| Crystal | Symmetry | Theory | Remark | Result |
|---|---|---|---|---|
| Ca5Ru2N6 | C2/c | r²SCAN | - | unit-cell volume 788.8 Å³; number of formula units Z 4 |
| hexagonal Ge2Sb2Te5 | P-3m1 | rev-vdW-DF2 | - | unit cell volume (9 atoms) 273.8 Å³ |
| NbCoAs2 | Pnma | r2SCAN+rVV10 | - | cell volume V (16 atoms) 256.5 Å³ |
| CsRbCl8 | Pc | PBE | doubtful | volume of the unit cell 682.0 Å³; number of formula units Z 2 |
| Sr5CaNi3Si9 | Amm2 | r²SCAN | - | unit cell volume (36 atoms) 775.2 Å³ |
| CaMgPH | P4/nmm | PBE | - | cell volume V (8 atoms) 140.6 Å³ |
| Rb2TlRuCl6 | I4/m | r2SCAN+rVV10 | - | volume of the conventional unit cell (20 atoms) 578.4 Å³ |
| Hg2Zn3SeTe4 | Imm2 | Stillinger-Weber (force field) | - | cell volume 585.0 Å³; number of formula units Z 2 |
| Zn4AsPI2 | I-4 | r2SCAN+rVV10 | - | cell volume V (16 atoms) 415.8 Å³ |
| Fe3As | P6_3/mmc | r²SCAN | - | cell volume 101.0 Å³; number of atoms in the cell 8 |
| Ta2W3Si10 | C2/m | r²SCAN | - | unit-cell volume 414.6 Å³; number of formula units Z 2 |
| CaCuAs | I41md | PET-MAD-S 1.6 (machine-learned potential) | - | volume of the conventional unit cell (12 atoms) 242.4 Å³ |